DFT results

compound	space group	case	functional	remark	result
Sr3In4Ge4	Immm, orthorhombic	-	r2SCAN	-	λ at the reflectance dip 480 nm; reflectivity at the dip 56 %
Sr2TiIrO6	C2/m, monoclinic	-	r2SCAN	-	rms displacement u_rms of Sr along [100] at T = 298 K 0.084 angstrom; b-axis RMS displacement of Sr at 298 K 0.086 angstrom; r.m.s. amplitude of thermal vibration of Sr along the c-axis at T = 298 K 0.083 angstrom; rms displacement u_rms of Ti along [100] at T = 298 K 0.061 angstrom; b-axis RMS displacement of Ti at 298 K 0.061 angstrom; r.m.s. amplitude of thermal vibration of Ti along the c-axis at T = 298 K 0.060 angstrom
quadruple perovskite Cu3CdFe4O12	-	-	r2SCAN+U	-	saturation magnetization 0.53 T; spin polarization at EF 100 %
Ba2PtNiSb2	P-6m2	-	HSE06	-	magnetic moment per atom 0.06 Bohr magnetons per atom
BaCaAg3	Cmcm, orthorhombic	-	r2SCAN	-	spectral reflectance R(λ) at 450 nm 58 %; spectral reflectance R(λ) at 550 nm 61 %; spectral reflectance R(λ) at 633 nm 65 %; spectral reflectance R(λ) at 650 nm 66 %
BaSn0.7Zr0.3(PO4)2	C2/m, monoclinic	random mixed crystal	r2SCAN	-	alloy mixing energy E_mix 1.3 meV atom⁻¹; ΔH_mix/[x(1 − x)] 0.073 eV per shared site; theoretical density 4.20 g/cm^3; unit-cell volume increase over the Vegard value -0.1 %
Ba2CdAsP	Cmc21, orthorhombic	-	HSE06	-	computed Eg^dir 1.15 eV; computed band gap including spin-orbit coupling 1.13 eV
Au2GaBr6	C2/c, monoclinic	-	r2SCAN+rVV10	-	total DOS at the Fermi energy calculated with SOC 0.22 per eV per atom
TlCl(110)/TlBr(110)	-	-	r2SCAN+rVV10	-	W_sep 0.581 J m-2; shortest nearest-neighbour distance across the interface 3.30 angstrom; potential step due to the interface dipole -0.224 eV
ordered K0.5Li0.5I	Cmcm, orthorhombic	-	r2SCAN+rVV10	-	abs(CQ) for Li 0.035 MHz; highest NQR transition frequency for Li 0.020 MHz
La2Cu3Zn4Ga	P-4m2, tetragonal	-	r2SCAN	-	400–700 nm absorption cross section per volume of a sphere in water in the small-particle limit 23 μm²/μm³; 700–1350 nm absorption cross section per volume of a sphere in water in the small-particle limit 4.2 μm²/μm³
Mg2CuAu4	I4/mmm, tetragonal	-	r2SCAN	-	density of states at the Fermi level 0.27 per eV per atom
Ba2ZnSbP	P21/m, monoclinic	temp. 300 K	r2SCAN+rVV10	-	single-grain lattice thermal conductivity κl (a axis, 100 nm grain) 0.78 W m⁻¹ K⁻¹; phonon thermal conductivity in the b direction inside one 100 nm grain 2.3 W m⁻¹ K⁻¹; lattice thermal conductivity along the c axis within a single 100 nm grain 0.94 W m⁻¹ K⁻¹
La2SnO2S3	Pnma	at 300 K	r2SCAN	-	frequency ω at which the normalized cumulative κL reaches 50% 46 1/cm; frequency ω at which the normalized cumulative κL reaches 90% 329 1/cm
ordered Hg0.25Zn0.75Se	Pmn21, orthorhombic	self-trapped hole (STH)	r2SCAN+rVV10	no self-trapped carrier was found	polaron binding energy 0.00 eV
Cs3As2Cl9	P-3m1, trigonal	n-type carriers	r2SCAN+SOC	-	S at carrier concentration 1e+18 cm⁻³ and T = 300 K -599 uV/K; S at carrier concentration 1e+19 cm⁻³ and T = 300 K -402 uV/K; S at carrier concentration 1e+20 cm⁻³ and T = 300 K -210 uV/K; S at carrier concentration 1e+21 cm⁻³ and T = 300 K -56 uV/K
Zr3P	I-4	-	r2SCAN	-	ΔEf -0.92 eV/atom
LiBaMgRuSi	P4/nmm, tetragonal	-	r2SCAN	-	average volume per atom 23.8 Å³ per atom
La2Au4ZnSn	P-3m1, trigonal	-	r2SCAN	-	bulk modulus 87 GPa
Hf2TiPd9	P4/mmm	-	r2SCAN	-	PDOS(EF) of hafnium 5d orbitals per eV per atom of Hf 0.069; PDOS(EF) of titanium 3d orbitals per eV per atom of Ti 1.11; PDOS(EF) of palladium 4d orbitals per eV per atom of Pd 0.037
Ho4NiGa12	Im-3m, cubic	-	r2SCAN	-	shear elastic modulus 60.7 GPa; E 148 GPa; Poisson's ratio ν 0.22; theoretical density 8.48 g/cm^3; bulk modulus of elasticity 88.0 GPa; universal anisotropic index 0.00
Nb2VS9	P21/m	double counting: fixed, bands: pbesol, kelvin: 600	PBEsol+DMFT at 600 K with a fixed double counting, paramagnetic	-	DMFT-calculated electronic gap of the paramagnet 0.0 eV; m*/m_band (DMFT) 1.45; DMFT electronic specific heat coefficient per formula unit 7.5 mJ/(mol K²); largest long-lived local moment of the paramagnet along a single axis from dynamical mean-field theory 0.53 Bohr magnetons; largest equal-time local moment along one axis in DMFT 1.83 Bohr magnetons
ordered Ba0.5Ca0.5Ag2	P6/mmm, hexagonal	-	r2SCAN	-	unscreened plasma frequency 4.3 eV; root-mean-square Fermi velocity 0.77 ×10⁶ m/s; logarithmic average phonon frequency ω_log 7.1 meV; Allen–Dynes root-mean-square phonon frequency ω2 9.7 meV; electron-phonon coupling constant λ times mean square phonon energy 21 meV²; phonon energy at 50% of the integrated e-ph coupling strength λ 6.7 meV
Y6SnAs2S3	C2/m, monoclinic	-	r2SCAN	-	average Y Bader charge 1.77 e; average Sn Bader charge -1.90 e; average As Bader charge -1.93 e; average S Bader charge -1.61 e